Computed values

formula; functional; remark; result
P63/mmc V2AlC(0001) on P-6m2 WC(11-20); r2SCAN+rVV10; -; "work of separation W_sep 6.23 J m⁻²; shortest film–substrate distance 2.26 angstrom; Φ(film) − Φ(substrate) 0.125 eV"
Fm-3m VH2(111) on Fm-3m TiN(100); r2SCAN+rVV10; -; "work of separation W_sep 1.22 J m⁻²; shortest film–substrate distance 1.87 angstrom; Φ(film) − Φ(substrate) 1.69 eV"
film of HfSi(001) on Cu(110), lattice match 4; r2SCAN+rVV10; -; "work of separation W_sep 3.01 J m⁻²; shortest film–substrate distance 2.20 angstrom; Φ(film) − Φ(substrate) -0.662 eV"
film of MgSiAs2(001) on cubic CdS(100), lattice match 2; r2SCAN+rVV10; -; "ideal work of separation 2.20 J m⁻²; shortest cross-interface distance d_min 2.23 angstrom; interfacial dipole -1.11 eV"
F-43m CdS(111)A on F-43m GaAs(111)B, fit 3; r2SCAN+rVV10; -; "work of separation W_sep 1.75 J m⁻²; shortest film–substrate distance 2.34 angstrom; interfacial dipole -1.05 eV"
Fddd TiSi2(001) on Pm-3m NbIr3(111); r2SCAN+rVV10; -; "work of separation W_sep 5.08 J m⁻²; shortest film–substrate distance 2.44 angstrom; Φ(film) − Φ(substrate) -1.69 eV"
Im-3m Na(110) on Fd-3m ZrMo2(111); r2SCAN+rVV10; -; "work of separation W_sep 1.55 J m⁻²; shortest film–substrate distance 3.01 angstrom; Φ(film) − Φ(substrate) -1.78 eV"
P4/nmm LaOF(100) on P4mm BaTiO3(100), fit 3; r2SCAN+rVV10; -; "work of separation W_sep 2.11 J m⁻²; shortest film–substrate distance 1.83 angstrom; interfacial dipole -1.69 eV"
film of Hf5Te4(100) on CuAlTe2(110); r2SCAN+rVV10; this method failed a lab check: work of separation; work of separation W_sep 0.513 J m⁻²
film of Co2B(211) on LuMg(100); r2SCAN+rVV10; -; "work of separation W_sep 3.93 J m⁻²; shortest film–substrate distance 2.52 angstrom; Φ(film) − Φ(substrate) 1.71 eV"
film of TiN(100) on CuSbS2(001); r2SCAN+rVV10; this method failed a lab check: work of separation; work of separation W_sep 1.01 J m⁻²
P-3m1 HfTe2(0001) on P41212 TeO2(110); r2SCAN+rVV10; this method failed a lab check: work of separation; work of separation W_sep 0.21 J m⁻²
film of AuSn4(010) on MgH2(100); r2SCAN+rVV10; this method failed a lab check: work of separation; work of separation W_sep 0.55 J m⁻²
film of hexagonal BN(0001) on AgInTe2(001); r2SCAN+rVV10; -; "work of separation W_sep 0.156 J m⁻²; shortest film–substrate distance 3.51 angstrom; interfacial dipole -0.133 eV"
film of BaAl2O4(0001) on NiTiO3(0001); r2SCAN+rVV10; -; "work of separation W_sep 3.25 J m⁻²; shortest film–substrate distance 2.05 angstrom; interfacial dipole 0.13 eV"
NbB(111) covered by Ce(001); r2SCAN+rVV10; -; "work of separation W_sep 3.14 J m⁻²; work of adhesion Wad (at most 2γ_metal) 2.92 J m⁻²; Young's contact angle 0 degrees; metal–substrate distance 2.25 angstrom"